Simulation summary

Compound, Symmetry, System, Functional, Result
Ga2P3O9F3, P63/m, at 300 K, r²SCAN, cubic anharmonic force as a percentage of the harmonic force at classical thermal displacements 13
tetragonal Sr3P2, "I-42d, no. 122", at 300 K, r²SCAN+rVV10, cubic anharmonic force as a percentage of the harmonic force at classical thermal displacements 17; percentage of the inverse lifetime of heat-carrying phonons due to four-phonon collisions 6; wave-like tunneling share of κL in percent 22
L12 FeNi3, "Pm-3m, no. 221", at 300 K, r²SCAN, cubic anharmonic force as a percentage of the harmonic force at classical thermal displacements 15; percentage of the inverse lifetime of heat-carrying phonons due to four-phonon collisions 14; wave-like tunneling share of κL in percent 1
KZn2(BO3)Br2, R32, at 300 K, r²SCAN, cubic anharmonic force as a percentage of the harmonic force at classical thermal displacements 18